Simulation summary

Electrons in ZnRe2O8 (P-3m1) was studied in HSE06+SOC, where its Seebeck coefficient at 300 K and a carrier concentration of 1e+18 cm⁻³ equals -755 uV/K, its Seebeck coefficient at 300 K and a carrier concentration of 1e+19 cm⁻³ equals -557 uV/K, its Seebeck coefficient at 300 K and a carrier concentration of 1e+20 cm⁻³ equals -359 uV/K and its Seebeck coefficient at 300 K and a carrier concentration of 1e+21 cm⁻³ equals -164 uV/K.
N-type carriers in Cu2ZnSiTe2Se2 (C2) was studied in r2SCAN+SOC (remark: The undoped crystal's own electrons and holes change the coefficient by 10 μV/K or more up to 10¹⁸ per cm³ at 900 K, and the second set's often at heavier doping and lower temperature too. Those values hang on the gap, and on giving electrons and holes the same relaxation time. r2SCAN usually makes a gap too narrow. HSE06 gives these bands a gap of 1.24 eV), where its Seebeck coefficient at 300 K and a carrier concentration of 1e+18 cm⁻³ equals -264 uV/K, its Seebeck coefficient at 300 K and a carrier concentration of 1e+19 cm⁻³ equals -148 uV/K and its Seebeck coefficient at 300 K and a carrier concentration of 1e+20 cm⁻³ equals -67 uV/K.
Within r2SCAN+SOC, n-type carriers in half-Heusler ScNiBi (remark: The undoped crystal's own electrons and holes change the coefficient by 10 μV/K or more up to 10¹⁹ per cm³ at 300 K, up to 10²⁰ at 600 K and up to 10²⁰ at 900 K, and the second set's often at heavier doping and lower temperature too. Those values, of which some even have their sign reversed, hang on the gap, and on giving electrons and holes the same relaxation time. HSE06 gives these bands a gap of 0.18 eV) is found to have a Seebeck coefficient at 300 K and a carrier concentration of 1e+18 cm⁻³ of -172 uV/K, a Seebeck coefficient at 300 K and a carrier concentration of 1e+19 cm⁻³ of -408 uV/K, a Seebeck coefficient at 300 K and a carrier concentration of 1e+20 cm⁻³ of -228 uV/K and a Seebeck coefficient at 300 K and a carrier concentration of 1e+21 cm⁻³ of -68 uV/K.
Within HSE06+SOC, p-type carriers in InGa3N4 (P-43m) is found to have a Seebeck coefficient at 300 K and a carrier concentration of 1e+18 cm⁻³ of 652 uV/K, a Seebeck coefficient at 300 K and a carrier concentration of 1e+19 cm⁻³ of 454 uV/K, a Seebeck coefficient at 300 K and a carrier concentration of 1e+20 cm⁻³ of 260 uV/K and a Seebeck coefficient at 300 K and a carrier concentration of 1e+21 cm⁻³ of 94 uV/K.